{"formula": "YScAu2Ge2", "sg": "#156", "case": "-0.8% biaxial strain parallel to (0001)", "xc": "PET-OMat-S (machine-learned potential)", "frequency of the lowest Γ-point optical mode (negative values denote imaginary frequencies) [cm-1]": 64.78}
{"formula": "ScAgO2", "sg": "#194", "case": "pressurized to 16 GPa", "xc": "PBEsol", "remark": "doubtful: two programs disagree under PBEsol", "frequency of the lowest Γ-point optical mode (negative values denote imaginary frequencies) [cm-1]": -38.29}
{"formula": "Pb3CdSe4", "sg": "P4/mmm", "xc": "GFN1-xTB (tight binding)", "frequency of the lowest Γ-point optical mode (negative values denote imaginary frequencies) [cm-1]": 29.41}
{"formula": "HfVC", "sg": "#69", "xc": "PET-OMat-S (machine-learned potential)", "frequency of the lowest Γ-point optical mode (negative values denote imaginary frequencies) [cm-1]": 67.22}
{"formula": "Pb2Ge2PAs3", "sg": "#5", "case": "same cell size and shape as Cd2Ge2PAs3", "xc": "PET-OMAD-S (machine-learned potential)", "frequency of the lowest Γ-point optical mode (negative values denote imaginary frequencies) [cm-1]": 28.12}
{"formula": "Hf2ZnN", "sg": "#166", "xc": "r²SCAN", "frequency of the lowest Γ-point optical mode (negative values denote imaginary frequencies) [cm-1]": 112.7}
{"formula": "chalcopyrite LiGaSe2", "xc": "PBEsol", "frequency of the lowest Γ-point optical mode (negative values denote imaginary frequencies) [cm-1]": 66.53, "⟨ε_∞⟩": 5.998, "isotropically averaged refractive index n(λ → ∞)": 2.449, "optical anisotropy Δn (n_e − n_o)": 0.097}
{"formula": "Na4H2O2BrCl", "sg": "#6", "case": "-3% [010] uniaxial strain", "xc": "PET-OMat-S (machine-learned potential)", "frequency of the lowest Γ-point optical mode (negative values denote imaginary frequencies) [cm-1]": 68.66}
{"formula": "AgCuZnSiSe4", "sg": "#82", "xc": "r²SCAN", "frequency of the lowest Γ-point optical mode (negative values denote imaginary frequencies) [cm-1]": 42.75, "lattice thermal conductivity at room temperature, averaged over x, y and z [W/(m K)]": 1.535, "300 K lattice thermal conductivity (LTC) transverse to the c axis [W/(m K)]": 1.552, "c-axis component of the lattice thermal conductivity tensor at room temperature [W/(m K)]": 1.502, "direction-averaged lattice contribution to the thermal conductivity at room temperature with every element isotopically pure [W/(m K)]": 1.544}
{"formula": "CdY2Ag", "sg": "#123", "case": "+1.2% biaxial strain parallel to (001)", "xc": "r²SCAN", "frequency of the lowest Γ-point optical mode (negative values denote imaginary frequencies) [cm-1]": 74.33}
{"formula": "Cd4SnGeO8", "sg": "C2/m", "case": "+0.5% biaxial strain in the (010) plane", "xc": "HSE06", "frequency of the lowest Γ-point optical mode (negative values denote imaginary frequencies) [cm-1]": 63.59}
{"formula": "Ca2CuZn3", "sg": "#166", "xc": "PBEsol", "frequency of the lowest Γ-point optical mode (negative values denote imaginary frequencies) [cm-1]": 103.8, "basal-plane ρ_e-ph at room temperature [μΩ-cm]": 14.53, "c-axis ρ_e-ph at room temperature [μΩ-cm]": 17.37, "dimensionless electron–phonon coupling λ_el-ph": 0.399, "electron mean free path at room temperature [nm]": 7.804}
{"formula": "ordered Si0.5Sn0.5", "sg": "#186", "case": "+1% biaxial strain parallel to (0001)", "xc": "PBEsol", "frequency of the lowest Γ-point optical mode (negative values denote imaginary frequencies) [cm-1]": 28.54}
{"formula": "NaCaLaF6", "sg": "#143", "xc": "r²SCAN", "frequency of the lowest Γ-point optical mode (negative values denote imaginary frequencies) [cm-1]": 93.78, "⟨ε_∞⟩": 2.355, "isotropically averaged refractive index n(λ → ∞)": 1.534, "optical anisotropy Δn (n_e − n_o)": 0.025}
{"formula": "Mo3S3Se2Te", "sg": "Cm", "case": "+1.5% biaxial strain in the (001) plane, other dimensions held", "xc": "r2SCAN+D3(BJ)", "frequency of the lowest Γ-point optical mode (negative values denote imaginary frequencies) [cm-1]": 93.17}
{"formula": "Ni5In", "sg": "#189", "case": "same cell size and shape as Cu5In", "xc": "r²SCAN", "remark": "doubtful: the result may have an error that comes from the set-up or the analysis", "frequency of the lowest Γ-point optical mode (negative values denote imaginary frequencies) [cm-1]": -207.6}
{"formula": "LiVO3", "sg": "Cm", "xc": "r²SCAN", "frequency of the lowest Γ-point optical mode (negative values denote imaginary frequencies) [cm-1]": 37.82, "⟨ε_∞⟩": 2.791, "isotropically averaged refractive index n(λ → ∞)": 1.671}
{"formula": "LiBaSb", "sg": "#187", "case": "same cell size and shape as LiBaAs", "xc": "rev-vdW-DF2", "frequency of the lowest Γ-point optical mode (negative values denote imaginary frequencies) [cm-1]": 106.0}
{"formula": "Hf2ZrN", "sg": "#65", "xc": "HISS", "frequency of the lowest Γ-point optical mode (negative values denote imaginary frequencies) [cm-1]": 115.0}
{"formula": "Rh2ZnIn", "sg": "#123", "case": "-1% biaxial strain parallel to (110)", "xc": "PBEsol", "frequency of the lowest Γ-point optical mode (negative values denote imaginary frequencies) [cm-1]": 131.1}
{"formula": "Ta2NbRh9", "sg": "P-3m1", "xc": "HSE06", "frequency of the lowest Γ-point optical mode (negative values denote imaginary frequencies) [cm-1]": 99.90}
{"formula": "Ag3PdNi", "sg": "P2/m", "case": "at 8 GPa", "xc": "MACE-MPA-0 (machine-learned potential)", "frequency of the lowest Γ-point optical mode (negative values denote imaginary frequencies) [cm-1]": 16.88}
{"formula": "NbAs", "sg": "I41md", "case": "+1.8% shear strain between [100] and [001]", "xc": "PBEsol", "frequency of the lowest Γ-point optical mode (negative values denote imaginary frequencies) [cm-1]": 149.7}
{"formula": "TiS2", "sg": "#186", "case": "+0.8% biaxial strain parallel to (0001)", "xc": "LDA", "frequency of the lowest Γ-point optical mode (negative values denote imaginary frequencies) [cm-1]": 28.35}
{"formula": "LuScZnIn", "sg": "#139", "case": "+3% biaxial strain parallel to (110)", "xc": "r²SCAN", "frequency of the lowest Γ-point optical mode (negative values denote imaginary frequencies) [cm-1]": 60.51}
{"formula": "BaSrMo2O8", "sg": "Pm", "case": "+1.6% biaxial strain in the (100) plane, other dimensions held", "xc": "r²SCAN", "frequency of the lowest Γ-point optical mode (negative values denote imaginary frequencies) [cm-1]": 41.23}
{"formula": "ordered Mg0.4Hg0.6O", "sg": "#139", "xc": "PBEsol", "frequency of the lowest Γ-point optical mode (negative values denote imaginary frequencies) [cm-1]": -53.43}
{"formula": "ScTeBr", "sg": "#12", "xc": "MACE-MPA-0+D3(BJ) (machine-learned potential)", "frequency of the lowest Γ-point optical mode (negative values denote imaginary frequencies) [cm-1]": 41.78}
{"formula": "Ba4N2HCl", "sg": "R-3m", "xc": "HSE06", "frequency of the lowest Γ-point optical mode (negative values denote imaginary frequencies) [cm-1]": 25.34}
{"formula": "ScRuSn5", "sg": "#123", "xc": "HSE06", "frequency of the lowest Γ-point optical mode (negative values denote imaginary frequencies) [cm-1]": -61.29}
{"formula": "CuAl2Se3Br", "sg": "#8", "case": "same cell size and shape as CuAl2Se3I", "xc": "r²SCAN", "frequency of the lowest Γ-point optical mode (negative values denote imaginary frequencies) [cm-1]": 49.29, "⟨ε_∞⟩": 5.284, "isotropically averaged refractive index n(λ → ∞)": 2.299}
{"formula": "Ca3Al3Sn2SbO14", "sg": "P321", "xc": "MACE-MPA-0 (machine-learned potential)", "frequency of the lowest Γ-point optical mode (negative values denote imaginary frequencies) [cm-1]": -52.34}